First-principles data

AuPdRhNb (I-4m2, No. 119); r2SCAN meta-GGA; electronic DOS at the Fermi energy 0.42 per eV per atom
Al2MgLa4 (R-3m, No. 166); r2SCAN meta-GGA; electronic DOS at the Fermi energy 0.97 per eV per atom
ordered Sr0.75Ca0.25Sn3 (P4/mmm, No. 123); r2SCAN meta-GGA; electronic DOS at the Fermi energy 0.24 per eV per atom
ordered Sr0.25Ca0.75Pt2 (R3m, No. 160); r2SCAN meta-GGA; electronic DOS at the Fermi energy 0.65 per eV per atom